Simulation summary

According to r2SCAN, Ta2Ir2InSb (space group I-42d) (at 300 K) has a grain-interior phonon thermal conductivity parallel to a at 100 nm grain size of 9.1 W m-1 K-1, a lattice thermal conductivity along the b axis within a single 100 nm grain of 9.1 W m-1 K-1 and a κ<sub>L</sub> ∥ c (within one 100 nm grain) of 8.0 W m-1 K-1.
According to r2SCAN+U shifted to the HSE06 gap, trigonal NaZnVCl<sub>6</sub> (space group #163) has a long-wavelength index of refraction of 1.82, a high-frequency dielectric constant of 3.30, a refractive index at 589 nm of 1.86, a long-wavelength birefringence of 0.048, a Δn(589 nm) of 0.058 and a ν<sub>d</sub> of 22.
According to HSE06, the (11-20) rhombohedral SrAg<sub>2</sub>Zn surface (space group #166) (film thickness 4.5 Å) has a work function of 3.5 eV.
According to r2SCAN, tetragonal Ca<sub>2</sub>Rh<sub>3</sub>IrAs<sub>4</sub> (space group #115) has an orbital-resolved DOS at E<sub>F</sub> for Ca 3d (eV⁻¹ per Ca atom) of 0.26, an orbital-resolved DOS at E<sub>F</sub> for Rh 4d (eV⁻¹ per Rh atom) of 0.50, an orbital-resolved DOS at E<sub>F</sub> for Ir 5d (eV⁻¹ per Ir atom) of 0.54, an orbital-resolved DOS at E<sub>F</sub> for As 4s (eV⁻¹ per As atom) of 0.055 and an orbital-resolved DOS at E<sub>F</sub> for As 4p (eV⁻¹ per As atom) of 0.30.